Simulation summary

When HfSnS4 (space group C2/m, no. 12) is calculated with r2SCAN+rVV10, the electron effective mass m* is 0.44 m0.
When Ca5La (space group Amm2, no. 38) is calculated with DFT (r2SCAN), the magnetization M is 0.14 μ_B/atom.